Simulation summary

AgAlSe2 (P3m1) | MACE-MPA-0+D3(BJ) (machine-learned potential) (remark: without LO-TO splitting) | highest zone-center phonon 329 cm⁻¹
monoclinic K₂Ag₄S₃ (C2/m), substitutional Sr impurity at the Ag site, site 4i at 0.48 0 0.87, in the growth that favours it most | r2SCAN with HSE06 band edges | formation energy with Fermi level at valence band top (charge +1) 1.02 eV | formation energy with Fermi level at valence band top (charge 0) 1.88 eV
rhombohedral TlClO₃ (R3m), hole transport | HSE06 with spin–orbit coupling | Seebeck coefficient at 600 K (doping 1e+18 per cm³) 804 μV/K | Seebeck coefficient at 600 K (doping 1e+19 per cm³) 606 μV/K | Seebeck coefficient at 600 K (doping 1e+20 per cm³) 409 μV/K | Seebeck coefficient at 600 K (doping 1e+21 per cm³) 219 μV/K
tetragonal Ti₂MnPd₉ (P4/mmm) | r2SCAN | states at the Fermi level 0.42 per eV per atom
tetragonal Ti₂ReB₂ (P4/mbm) | r2SCAN with spin–orbit coupling (remark: The undoped crystal's own electrons and holes change the coefficient by 10 μV/K or more up to 10²¹ per cm³ at 300 K, up to 10²¹ at 600 K and up to 10²¹ at 900 K, and the second set's often at heavier doping and lower temperature too. Those values hang on the overlap, and on giving electrons and holes the same relaxation time. r2SCAN can close a real gap. HSE06 gives these bands no gap) | undoped Seebeck coefficient (a, 300 K) 6 μV/K | undoped Seebeck coefficient (a, 600 K) 11 μV/K | undoped Seebeck coefficient (a, 900 K) 16 μV/K | undoped Seebeck coefficient (c, 300 K) 0 μV/K | undoped Seebeck coefficient (c, 600 K) 2 μV/K | undoped Seebeck coefficient (c, 900 K) 7 μV/K
orthorhombic Li₃AlF₆ (Pna2₁), substitutional Be impurity at the Al site, in the growth that favours it most | r2SCAN with HSE06 band edges (remark: further charges may be stable) | formation energy with Fermi level at valence band top (charge 0) 0.81 eV | formation energy with Fermi level at valence band top (charge -1) 4.79 eV
SrGa2P2 (R-3m), at 600 K | r2SCAN | frequency below which heat is carried (50%) 75 cm-1 | frequency below which heat is carried (90%) 135 cm-1
monoclinic InAl₇N₈ (Cm) | r2SCAN | mean phonon frequency (In) 184 cm-1 | mean phonon frequency (Al) 425 cm-1 | mean phonon frequency (N) 608 cm-1
Ti2FePdSb2 (I-42d) | r2SCAN | volume 18.3 Å³ per atom
orthorhombic RbLiO (Pnma) | r2SCAN | theoretical least direct gap 3.04 eV
Mg3MnCl8 (R-3m) | HSE06 | sizes of the largest moments within atomic spheres (Mn) 4.50 μB
MnSn7O16 (R-3) | r2SCANh (remark: the magnetic order is undecided) | magnetic moment 0.12 μB per atom
monoclinic CrNiRu₃ (P2₁/m) | r2SCAN with spin–orbit coupling | spin magnetisation 0.11 T
Ni3Fe5AlCr3O15N (Cm) | r2SCAN | largest atomic moment 3.85 μB | magnetisation 0.41 T | lead of parallel spins over the best other order -215 meV per magnetic atom
SeO₂ (100) [P4₂/mbc]/BaBr₂ (001) [Pnma] heterointerface | r2SCAN+rVV10 with HSE06 band edges | valence offset (film less substrate) -1.68 eV | conduction offset (film less substrate) -1.86 eV
C7H5Cl6OSb (P21/m) | r2SCAN+rVV10 | energy above hull 183 meV/atom | cohesive energy 4.36 eV/atom | density 2.26 g/cm³ | formation energy with spin-orbit coupling -0.404 eV/atom
Mg3CdTe4 (P-43m) | r2SCAN+rVV10 and r2SCAN | electron Frohlich coupling 0.533 | electron polaron binding 16 meV | electron polaron mass 0.21 m_e | hole Frohlich coupling 1.18 | hole polaron binding 35 meV | hole polaron mass 1.2 m_e
Ba2SiS5 (Cm) | PBEsol | density 3.692 g/cm³ | mean distance to the nearest neighbour 2.364 Å | lattice constant a 8.310 Å | lattice constant b 9.938 Å | lattice constant c 6.426 Å | β of the conventional cell 128.3 °
BiTaO4 (Pnc2) | r2SCAN | elastic constant (C11) 184 GPa | elastic constant (C12) 118 GPa | elastic constant (C13) 47.3 GPa | elastic constant (C22) 205 GPa | elastic constant (C23) 91.2 GPa | elastic constant (C33) 143 GPa
triclinic WAl₂As₄ (P1) | r2SCAN+rVV10 | volume 20.6 Å³ per atom
tetragonal BaZnSi₃ (I4mm) | HSE06 | formation energy -0.17 eV per atom
ScZr2Ag (Pmma) | r2SCAN | bulk modulus 89 GPa
orthorhombic Sc₇Pt₂Se₂ (Imm2) | r2SCAN | elastic constant (C11) 141 GPa | elastic constant (C12) 73.9 GPa | elastic constant (C13) 69.4 GPa | elastic constant (C22) 155 GPa | elastic constant (C23) 58.2 GPa | elastic constant (C33) 117 GPa
hexagonal LaNiSi (P6̄m2) | r2SCAN | mean Bader basin volume (La) 22.2 Å³ | mean Bader basin volume (Ni) 18.2 Å³ | mean Bader basin volume (Si) 21.3 Å³